{"formula": "trigonal TiTa2NbCo8", "sg": "P3m1", "xc": "PBEsol", "remark": "another spin order may be lower", "total magnetic moment [μB per formula unit]": 3.20}
{"formula": "monoclinic BaMnAs2O8", "sg": "C2/m", "xc": "r²SCAN", "remark": "not the ground state", "total magnetic moment [μB per formula unit]": 3.0}
{"formula": "tetragonal Cs2Cu9Te2Se5", "sg": "I4mm", "xc": "r²SCAN", "total magnetic moment [μB per formula unit]": 0.00}
{"formula": "KHF2", "sg": "Pnnm", "xc": "r²SCAN", "total magnetic moment [μB per formula unit]": 0.00}
{"formula": "rhombohedral BaIrCl6", "sg": "R-3m", "xc": "r²SCAN", "remark": "another spin order may be lower", "total magnetic moment [μB per formula unit]": 1.00}
{"formula": "hexagonal TaMoOsP2", "sg": "P6_3mc", "xc": "PBE", "total magnetic moment [μB per formula unit]": 0.00}
{"formula": "tetragonal gadolinium sulfofluoride", "sg": "P4/nmm", "xc": "HSE06+SOC", "remark": "other calculations of this phase find no net moment", "total magnetic moment [μB per formula unit]": 6.95}
{"formula": "orthorhombic LaGaSnO5", "sg": "Pbam", "xc": "r²SCAN", "total magnetic moment [μB per formula unit]": 0.00}